Simulation summary

When a (001) slab of tetragonal Ba2 Co2 La1 O8 Ta1 in P4/mmm (terminated by half a layer of La, with 2 O beneath) is calculated with r2SCAN (remark: The ionisation energy lies outside the usual range, so it may be wrong), the isotropic part of the surface stress tensor (positive for tension) is -0.4 N/m. We ran r2SCAN on a (101) slab of tetragonal Au2 Bi1 Er5 in I4/mcm (terminated by half a layer of Er, with Er and Au beneath) and found that its isotropic part of the surface stress tensor (positive for tension) is 0.3 N/m. We ran r2SCAN on a (001) slab of monoclinic C4 Ru1 Sc3 in C2/m (terminated by half a layer of Sc, with Sc, 2 C and Ru beneath) and found that its isotropic part of the surface stress tensor (positive for tension) is 1.4 N/m. When a (100) slab of B2 ScIr (terminated by half a layer of Sc, with Ir beneath) is calculated with r2SCAN, the isotropic part of the surface stress tensor (positive for tension) is 5.7 N/m. We ran r2SCAN+U on a (110) slab of orthorhombic Ce2 Cl3 N1 in Ibam (terminated by half a layer of Cl, with Cl beneath) and found that its isotropic part of the surface stress tensor (positive for tension) is 0.3 N/m. We ran r2SCAN+rVV10 on a (101) slab of orthorhombic As1 Bi1 Se1 in Pnma (Se-terminated, with Bi beneath) and found that its isotropic part of the surface stress tensor (positive for tension) is 0.6 N/m. We ran r2SCAN on a (10-11) slab of rhombohedral Co1 Ni3 in R-3m (terminated by half a layer of Ni, with Ni and Co beneath) and found that its isotropic part of the surface stress tensor (positive for tension) is 1.9 N/m. We ran r2SCAN on a (100) slab of tetragonal Sb1 Zr3 in I-4 (Zr-terminated, with Sb beneath) and found that its isotropic part of the surface stress tensor (positive for tension) is 0.7 N/m. When the (100) surface of CsSb2F7 in C2/c (ending in half a plane of F over SbF) is calculated with r2SCAN, the isotropic part of the surface stress tensor (positive for tension) is 0.3 N/m. When the (100) surface of CaY2S4 in Pnma (ending in half a plane of S over half a plane of S, Y, Ca, Y, S, S, S, S, Y, Ca, Y and 2 S) is calculated with r2SCAN, the isotropic part of the surface stress tensor (positive for tension) is 0.0 N/m. When the (001) surface of Er(OH)2Cl in P21/m (ending in Cl over H) is calculated with r2SCAN+rVV10 (remark: 4f levels left out), the isotropic part of the surface stress tensor (positive for tension) is 0.1 N/m. We ran r2SCAN on a (10-11) slab of rhombohedral B1 Eu1 N2 in R-3c (terminated by half a layer of N, with BN, Eu, B1 Eu1 N2, Eu, BN, 2 N and BN beneath) and found that its isotropic part of the surface stress tensor (positive for tension) is -0.7 N/m. We ran r2SCAN+rVV10 on a (100) slab of monoclinic Pd1 S3 Si1 in C2/m (S-terminated, with S and Pd beneath) and found that its isotropic part of the surface stress tensor (positive for tension) is 0.0 N/m. When a (001) slab of tetragonal Nb1 Pt2 Zn1 in P4/mmm (terminated by half a layer of Zn, with Pt beneath) is calculated with r2SCAN, the isotropic part of the surface stress tensor (positive for tension) is 0.4 N/m. We ran r2SCAN+rVV10 on a (40-1) slab of monoclinic Mn1 Se6 Ta2 in C2/m (Se-terminated, with Ta beneath) and found that its isotropic part of the surface stress tensor (positive for tension) is -0.4 N/m. We ran r2SCAN on a (001) slab of monoclinic Ba1 Cr1 O8 P2 in C2/m (terminated by half a layer of Ba, with O beneath) and found that its isotropic part of the surface stress tensor (positive for tension) is -0.7 N/m. When a (110) slab of A15 chromium metal (terminated by half a layer of Cr, with Cr beneath) is calculated with r2SCAN, the isotropic part of the surface stress tensor (positive for tension) is 0.9 N/m. We ran r2SCAN on a (110) slab of cubic Al20 Pr1 Ti2 in Fd-3m (terminated by 1.5 Al (out of 5 Al), with half a layer of TiAl, 2 Al, 3.5 Al (out of 5 Al) and PrTiAl5 beneath) and found that its isotropic part of the surface stress tensor (positive for tension) is 1.6 N/m. When a (001) slab of tetragonal Bi2 Cl1 Er1 O4 in P4/mmm (terminated by half a layer of Cl, with Bi beneath) is calculated with r2SCAN (remark: 4f levels left out), the isotropic part of the surface stress tensor (positive for tension) is 0.1 N/m. When a (201) slab of orthorhombic La4 P1 Se3 in Cmmm (La-terminated, with La2PSe3 beneath) is calculated with r2SCAN+rVV10, the isotropic part of the surface stress tensor (positive for tension) is 1.1 N/m. We ran r2SCAN on the (10-10) surface of Li3PrSb2 in P-3m1 (ending in Li (out of LiSb) over Sb (out of LiSb) and LiPr) and found that its isotropic part of the surface stress tensor (positive for tension) is 0.6 N/m. We ran r2SCAN on the (100) surface of Ag3RhF6 in C2/m (ending in F over Ag) and found that its isotropic part of the surface stress tensor (positive for tension) is 0.7 N/m. We ran r2SCAN on a (110) slab of Heusler ScNi2Sn in Fm-3m (ScNi2Sn-terminated, with ScNi2Sn beneath) and found that its isotropic part of the surface stress tensor (positive for tension) is 2.4 N/m. When a (102) slab of tetragonal Ba1 Mg4 Si3 in P4/mmm (Mg-terminated, with Si beneath) is calculated with r2SCAN, the isotropic part of the surface stress tensor (positive for tension) is 0.8 N/m.